Computed values

Crystal, Space group, Functional, Result
UCu2Ge2, I4/mmm, r²SCAN, density 9.91 g/cm³; energy above competing phases -76 meV/atom; cohesive energy 4.55 eV/atom; states at Fermi level 0.37 per eV per atom
Rh3CuSb2, P-3m1, r2SCAN+rVV10, net magnetic moment 0.00 μB/atom